- Cd7 In3 Rb4 Sb13 in R3m: r²SCAN+rVV10 net magnetic moment 0.00 μB/formula unit
- CrRuSbO7 in C2: r²SCAN+U+rVV10 (remark: the magnetic order is undecided) net magnetic moment 2.12 μB/formula unit
- O3 Sb2 in Pccn: r²SCANh net magnetic moment 0.00 μB/formula unit
- B1 C1 Cr1 V1 in Cmcm: DFT (r2SCAN) net magnetic moment 0.00 μB/formula unit
- D03 Fe3Ga: DFT (PBEsol) net magnetic moment 5.94 μB/formula unit
- cubic Laves phase LaRh2: DFT (r2SCAN) net magnetic moment 0.00 μB/formula unit
- B2 Cu1 F8 in C2/m: r²SCAN+U+rVV10 net magnetic moment 0.00 μB/formula unit
- Ag2 Au4 Pd3 in P31m: DFT (r2SCAN) net magnetic moment 0.00 μB/formula unit
- cubic perovskite KMnF3 in Pm-3m: PBE0 (remark: in its own antiferromagnetic order) net magnetic moment 0.00 μB/formula unit
- Mn2 Se4 Ti1 in P-1: DFT (PBEsol) (remark: another spin order may be lower) net magnetic moment 7.24 μB/formula unit
- Nb1 Sn2 in P6222: DFT (r2SCAN) net magnetic moment 0.00 μB/formula unit
- C3 Sn1 Ti4 in P63/mmc: DFT (r2SCAN) net magnetic moment 0.00 μB/formula unit
- Ca2ScRuO6 in Fm-3m: r²SCAN+SOC (remark: not the ground state) net magnetic moment 2.99 μB/formula unit
- O1 Se1 Zr1 in Pnma: r²SCAN+rVV10 net magnetic moment 0.00 μB/formula unit
- Cl6 K2 Ta1 in I4/mmm: r²SCAN+rVV10 net magnetic moment 0.00 μB/formula unit
- PbMgPuO6 in P-31c: DFT (r2SCAN) net magnetic moment 0.00 μB/formula unit